HfWN [P4/nmm, No. 129] by DFT-r2SCAN → total magnetic moment 0.00 μB/formula unit
CsAg [Fm3̄m, No. 225] by DFT-r2SCAN → total magnetic moment 0.00 μB/formula unit
Fe₂NiIr₃ [Cmmm, No. 65] by DFT-r2SCAN → total magnetic moment 0.00 μB/formula unit
ZrICl [C2/m, No. 12] by r²SCAN+rVV10 → total magnetic moment 0.00 μB/formula unit
HfVP [Pnma, No. 62] by DFT-r2SCAN → total magnetic moment 0.00 μB/formula unit
Li₂Cr₃SeO₈ [R3̄m, No. 166] by revTPSS (remark: another spin order may be lower) → total magnetic moment 8.00 μB/formula unit
Na₂CaCrO₄ [Pmn2₁, No. 31] by r²SCAN+U (remark: the magnetic order is undecided) → total magnetic moment 2.0 μB/formula unit
KCu3AuTe2 [P4/nmm] by DFT-r2SCAN → total magnetic moment 0.00 μB/formula unit
SrMgMo4O14 [P-1] by DFT-r2SCAN → total magnetic moment 0.00 μB/formula unit
ZrCo₂Pd [P4/mmm, No. 123] by DFT-r2SCAN → total magnetic moment 1.8 μB/formula unit
CuIrTe₄ [P2/m, No. 10] by r²SCAN+rVV10 → total magnetic moment 0.00 μB/formula unit
PuIn₃ [Pm3̄m, No. 221] by LDA (VWN) (remark: not the ground state; doubtful) → total magnetic moment 5.66 μB/formula unit
Ti₂FeSb₂ [P6̄m2, No. 187] by DFT-r2SCAN (remark: the magnetic order is undecided) → total magnetic moment 0.00 μB/formula unit
Ru₃NiSi₃ [Pnma, No. 62] by DFT-PBE → total magnetic moment 0.00 μB/formula unit
La₃CuSi₂ [Pnma, No. 62] by r²SCAN+rVV10 (remark: the magnetic order is undecided) → total magnetic moment 1.83 μB/formula unit
B2 TiRh by DFT-PBE → total magnetic moment 0.00 μB/formula unit
Mg4ZnSe5 [R3m] by DFT-HSE06 → total magnetic moment 0.00 μB/formula unit
AgNiSbXeF₁₁ [C2/c, No. 15] by DFT-r2SCAN → total magnetic moment 0.00 μB/formula unit
K₂MgBr₄ [I4/mmm, No. 139] by r²SCAN+rVV10 → total magnetic moment 0.00 μB/formula unit
SrTc₂O₈ [I4/m, No. 87] by DFT-PBE → total magnetic moment 0.00 μB/formula unit
Ti2PtCu [P21/m] by DFT-r2SCAN → total magnetic moment 0.00 μB/formula unit
TiNiSn [F4̄3m, No. 216] by LAK → total magnetic moment 0.00 μB/formula unit
Ca(N₃)₂ [Fddd, No. 70] by r²SCAN+rVV10 → total magnetic moment 0.00 μB/formula unit
Ni2Au [I4/mmm] by OFR2 (remark: another spin order may be lower) → total magnetic moment 1.15 μB/formula unit